Calculated properties

| Formula | Space group | Method | Result |
|---|---|---|---|
| K2UBr6 | P-31m | r²SCAN+rVV10 | basal-plane hole effective mass 50 m₀; hole effective mass along c 18 m₀ |
| Ac₂ZnCoO₆ | R3̄ | r²SCAN+U | basal-plane hole effective mass 1.3 m₀; hole effective mass along c 1.1 m₀ |
| CsRa₂Ni₂F₉ | R3m | r²SCAN+U | basal-plane hole effective mass 39 m₀ |
| FeTa₂F₁₂ | P1̄ | r²SCAN+U+rVV10 | hole eff. mass (b direction) 15 m₀ |
| Rb₂Sc₂UTe₆ | C2/m | r²SCAN+rVV10 | m_h* along a 0.38 m₀; hole eff. mass (b direction) 0.84 m₀; hole effective mass m_h* normal to the (001) plane 19 m₀ |
| Rb₂BaCdAs₂ | Pmc2₁ | r²SCAN+rVV10 | m_h* along a 0.85 m₀; hole effective mass along c 0.86 m₀; hole eff. mass (b direction) 11 m₀ |
| WMo2Se4S2 | P3m1 | r²SCAN+rVV10 | basal-plane hole effective mass 0.85 m₀; hole effective mass along c 1.6 m₀ |
| TiTaO₄ | I4₁md | r²SCAN+U | basal-plane hole effective mass 3.3 m₀ |
| SnBS3 | P21/c | r²SCAN+rVV10 | hole eff. mass (b direction) 1.2 m₀; hole effective mass at 2 degrees from the direction perpendicular to the bc plane 1.5 m₀; m* of holes at 2° from the c-axis 3.6 m₀ |
| BiMnTeO6 | P21/c | r²SCAN+U | hole effective mass along c 4.0 m₀; hole eff. mass (b direction) 6.2 m₀; m_h* along a 7.7 m₀ |
| calcium hafnate (CaHfO₃) | R3̄ | r²SCAN | basal-plane hole effective mass 2.7 m₀; hole effective mass along c 8.2 m₀ |
| C₄H₆N₃NaO₆ | P2₁/c | r²SCAN+rVV10 | hole eff. mass (b direction) 19 m₀; hole effective mass along c 22 m₀ |
| LiHg₂AlS₄ | I4̄ | r²SCAN | basal-plane hole effective mass 1.5 m₀; hole effective mass along c 1.4 m₀ |
| LiSr₂TcN₄ | P2₁/m | r²SCAN | hole eff. mass (b direction) 0.91 m₀; hole effective mass m_h* at 19° from the (001) normal 4.2 m₀; valence-band hole effective mass at an angle of 19° to a 7.5 m₀ |
| LaPuO₂I₂ | P4mm | r²SCAN+rVV10 | hole effective mass along c 35 m₀ |
| Mg2PN3 | Cmc21 | r²SCAN | hole effective mass along c 0.84 m₀; m_h* along a 1.5 m₀; hole eff. mass (b direction) 1.9 m₀ |
| hydrazoic acid (N₃H) | Cc | r²SCAN+rVV10 | hole effective mass along c 16 m₀; hole eff. mass (b direction) 17 m₀ |
| KNa₂InCl₆ | R3 | r²SCAN+rVV10 | basal-plane hole effective mass 27 m₀; hole effective mass along c 15 m₀ |
| Ba₃Sc₂O₅I₂ | I4/mmm | r²SCAN+rVV10 | basal-plane hole effective mass 0.99 m₀; hole effective mass along c 12 m₀ |
| C₁₄H₁₀F₆N₆ | C2/c | r²SCAN+rVV10 | hole effective mass m_h* at 8° from the (001) normal 1.7 m₀; valence-band hole effective mass at an angle of 8° to a 5.0 m₀ |
| RbPuGeTe₃ | P2₁/m | r²SCAN+rVV10 | hole eff. mass (b direction) 0.90 m₀; hole effective mass m_h* at 5° from the (001) normal 5.2 m₀; valence-band hole effective mass at an angle of 5° to a 17 m₀ |
| KGaAsH | P3m1 | r²SCAN | basal-plane hole effective mass 0.34 m₀; hole effective mass along c 25 m₀ |
| Ta9NbO25 | I-4 | r²SCAN | basal-plane hole effective mass 15 m₀; hole effective mass along c 12 m₀ |
| Ca₆P₃N | R3̄ | r²SCAN+rVV10 | basal-plane hole effective mass 2.7 m₀; hole effective mass along c 2.5 m₀ |